Computed values

Q: What does r²SCAN give for In2Te3 (I4_1md, No. 109)?
A: The powder d_eff is 9.35 pm/V, the max. d_SHG (all polarizations parallel) is 18.8 pm/V and the nonlinear optical Miller delta δM is 0.054 pm/V.

Q: What does r²SCAN give for Ba3SiO5 (P-43m, No. 215)?
A: The powder d_eff is 4.34 pm/V, the max. d_SHG (all polarizations parallel) is 5.93 pm/V, the refractive index is 1.82 and the nonlinear optical Miller delta δM is 0.351 pm/V.

Q: What does r²SCAN give for Ba2SnOF6 (Cc, No. 9)?
A: The powder d_eff is 0.30 pm/V, the max. d_SHG (all polarizations parallel) is 0.48 pm/V and the nonlinear optical Miller delta δM is 0.087 pm/V.

Q: What does r²SCAN give for Bi10O12(SeO4)3 (C2)?
A: The powder d_eff is 1.08 pm/V, the max. d_SHG (all polarizations parallel) is 1.93 pm/V and the nonlinear optical Miller delta δM is 0.021 pm/V.

Q: What does r²SCAN give for CdZn3S4 (P-43m, No. 215)?
A: The powder d_eff is 9.47 pm/V, the max. d_SHG (all polarizations parallel) is 12.9 pm/V, the refractive index is 2.338 and the nonlinear optical Miller delta δM is 0.106 pm/V.

Task: estimate the r²SCAN result for Cd4BeS5 (I-4, No. 82).
Answer: powder d_eff 10.8 pm/V, max. d_SHG (all polarizations parallel) 14.7 pm/V and nonlinear optical Miller delta δM 0.122 pm/V

Q: What does r²SCAN give for Pb4Zr2Ta2O13 (P1)?
A: The powder d_eff is 3.92 pm/V, the max. d_SHG (all polarizations parallel) is 5.93 pm/V and the nonlinear optical Miller delta δM is 0.044 pm/V.

Task: estimate the r²SCAN result for AgAlS2 (P3m1, No. 156).
Answer: powder d_eff 8.23 pm/V, max. d_SHG (all polarizations parallel) 10.9 pm/V and nonlinear optical Miller delta δM 0.042 pm/V